According to PBEsol, lanthanum tantalate (LaTaO4) in C2/m, #12 has a conventional cell volume of 396.1 Å³ and a number of atoms in the cell of 24.
According to r²SCAN+D3(BJ)-ATM, BaAu6Ge in R-3m, #166 has a cell volume (hexagonal axes) of 539.8 Å³ and a number of atoms in the cell of 24.
According to r²SCAN+rVV10, Rh3SeI7 in P3m1, #156 has a volume of the conventional unit cell (Z = 1) of 325.9 Å³ and a volume per atom of 29.63 Å³.
At the r²SCAN+rVV10 level, CsAuO in Cmcm, #63 shows a cell volume V of 349.3 Å³ and a number of atoms in the cell of 12.
At the r2SCAN level, titanium dioxide (TiO2) in Pnma, #62 shows a conventional cell volume (12 atoms) of 199.3 Å³.
At the r2SCAN level, Ti2Ni2InBi in I-42d, #122 shows a volume of the conventional unit cell (24 atoms) of 427.0 Å³.
According to PBE+D3(BJ), gallium(II) sulfide (GaS) in Fm-3m, #225 has a conventional cell volume of 140.6 Å³, a number of atoms in the cell of 8 and a volume per atom of 17.58 Å³.
At the PET-OMat-S (machine-learned potential) level, Ba2BiH in P4/nmm, #129 shows a conventional cell volume of 272.8 Å³ and a number of atoms in the cell of 8.
According to r²SCAN+D3, pyrite-type nickel diselenide in Pa-3, #205 has a cell volume V (12 atoms) of 214.1 Å³.
According to SevenNet-l3i5 (machine-learned potential), ordered Mg0.2Cd0.8O in P63mc, #186 has a unit cell volume (20 atoms) of 323.3 Å³ and a volume per atom of 16.16 Å³.
At the r²SCAN+D3(BJ) level, BAl2P3 in P3m1, #156 shows a conventional cell volume of 104.2 Å³ and a number of atoms in the cell of 6.
According to PBE+U, Sr4IrMnO8 in P4/mmm, #123 has a unit cell volume of 194.9 Å³ and a number of atoms in the cell of 14.